DFT results

We ran DFT-r2SCAN on Sr2RuPdZn [#44] and found that its cell volume (10 atoms) is 232.1 Å³. When CaZr2Pd9 [#123] is calculated with DFT-r2SCAN, the unit cell volume is 196.1 Å³, the number of atoms in the cell is 12 and the volume per atom is 16.34 Å³. When Cs2RbMgH5 [#71] is calculated with DFT-r2SCAN, the cell volume V (Z = 2) is 378.7 Å³. When Pd2CuSn [#187] is calculated with DFT-PBEsol, the conventional cell volume (4 atoms) is 70.47 Å³. We ran MS1 on Ca3AlNSb2 [Immm] and found that its unit-cell volume is 329.0 Å³ and its number of formula units Z is 2. When Mg5Cu [P-62m] is calculated with DFT (LDA), the cell volume is 112.8 Å³ and the number of formula units Z is 1. When CsThCl5 [Pnma] is calculated with r2SCAN+rVV10, the volume of the unit cell (Z = 4) is 1002 Å³. When V7Ga [#200] is calculated with DFT-PBE, the cell volume (Z = 1) is 108.8 Å³ and the volume per atom is 13.60 Å³. When Janus SnSSe [#156] is calculated with SevenNet-l3i5+D3(BJ) (machine-learned potential), the unit-cell volume (Z = 1) is 73.40 Å³. When SiGe [#156] is calculated with GFN1-xTB (tight binding), the unit cell volume is 185.3 Å³, the number of formula units Z is 4 and the volume per atom is 23.17 Å³. When CsGeClBr2 [P4mm] is calculated with DFT-PBEsol, the unit cell volume is 159.7 Å³ and the number of atoms in the cell is 5. We ran DFT-r2SCAN on GdY2Zn3 [#123] and found that its unit cell volume is 136.7 Å³ and its number of atoms in the cell is 6. When RbTlHg2Cl6 [#123] is calculated with HSEsol, the unit cell volume (Z = 1) is 269.6 Å³. We ran DFT-r2SCAN on CsK2H6N3 [#8] and found that its cell volume V is 371.1 Å³, its number of formula units Z is 2 and its volume per atom is 15.46 Å³. When SnGeO4 [#113] is calculated with MACE-MPA-0 (machine-learned potential), the volume of the conventional unit cell is 133.3 Å³, the number of formula units Z is 2 and the volume per atom is 11.11 Å³. We ran DFT-PBEsol on Mg4Se3S [#221] and found that its unit-cell volume is 156.1 Å³, its number of formula units Z is 1 and its volume per atom is 19.51 Å³.